{"formula": "Li₂NiVO₄", "sg": "#8", "xc": "r2SCAN", "total magnetic moment [μB per formula unit]": 0.00}
{"formula": "Ra₂NpAmO₆", "sg": "#225", "xc": "r2SCAN", "total magnetic moment [μB per formula unit]": 0.00}
{"formula": "CoHf₂O₅", "sg": "#194", "xc": "r2SCAN+U", "total magnetic moment [μB per formula unit]": 0.00}
{"formula": "CoPt₇", "sg": "#139", "xc": "WC", "remark": "another spin order may be lower", "total magnetic moment [μB per formula unit]": 3.52}
{"formula": "Ni₆CdZnB₄", "sg": "#181", "xc": "r2SCAN", "total magnetic moment [μB per formula unit]": 0.00}
{"formula": "NaZnNi₂O₄", "sg": "#12", "xc": "r2SCAN", "remark": "the magnetic order is undecided", "total magnetic moment [μB per formula unit]": 1.00}
{"formula": "Mn3Ir13", "sg": "R-3m", "xc": "r2SCAN", "total magnetic moment [μB per formula unit]": 0.00}
{"formula": "Mn₂PAs", "sg": "#187", "xc": "PBEsol", "remark": "other calculations of this phase find no net moment", "total magnetic moment [μB per formula unit]": 4.16}
{"formula": "bismuth bromide", "sg": "#62", "xc": "r2SCAN+rVV10", "total magnetic moment [μB per formula unit]": 0.00}
{"formula": "samarium vanadate", "sg": "#141", "xc": "r2SCAN", "remark": "4f moments left out", "total magnetic moment [μB per formula unit]": 0.00}
{"formula": "Rb2LiVCl6", "sg": "R-3m", "xc": "r2SCAN", "total magnetic moment [μB per formula unit]": 0.00}
{"formula": "Rb₂AgRhBr₆", "sg": "#164", "xc": "PBEsol", "total magnetic moment [μB per formula unit]": 0.00}
{"formula": "1T-NiTe2", "sg": "P-3m1", "xc": "LAK", "total magnetic moment [μB per formula unit]": 0.00}
{"formula": "VS2", "sg": "Pa-3", "xc": "PBEsol", "remark": "another spin order may be lower", "total magnetic moment [μB per formula unit]": 1.42}
{"formula": "TeOBr₂", "sg": "#12", "xc": "r2SCAN+rVV10", "total magnetic moment [μB per formula unit]": 0.00}
{"formula": "Rb₂Fe₂O₃", "sg": "#62", "xc": "PBE+U", "total magnetic moment [μB per formula unit]": 0.00}